Simulation summary

Ca3Sb2 in Pnma, temperature: 900, bands: hse06, carriers: holes, doping: 19
functional: strained cells' stresses (r2SCAN)
longitudinal modulus M passed to AMSET: 70 GPa